First-principles data

Compound, Symmetry, Theory, Remark, Energy of mixing from Cs3AuC4N4 and Rb3AuC4N4 in the R3c structure [meV/atom]
Au2Rb5CsC8N8, "P1, no. 1", HSE06 hybrid DFT, doubtful: the cell and its end members may not have kept one structure, 1.156